Computed values

compound & symmetry & functional & result \\
\hline
hexagonal CsCu3S3 & P-62m & r²SCAN+rVV10 & density ρ 3.20 g/cm3; cohesion energy 3.64 eV per atom; DOS at E_F 0.483 per eV per atom \\
orthorhombic YZrO2N & Pna2_1 & r2SCAN meta-GGA & density ρ 5.75 g/cm3; cohesion energy 7.13 eV per atom \\
CsAgGeF6 & P312 & r2SCAN meta-GGA & density ρ 3.94 g/cm3; ΔE vs. competing phases 23 meV/atom; cohesion energy 3.92 eV per atom \\
orthorhombic CsAgZrSe3 & Cmcm & r²SCAN+rVV10 & density ρ 5.69 g/cm3; cohesion energy 4.26 eV per atom \\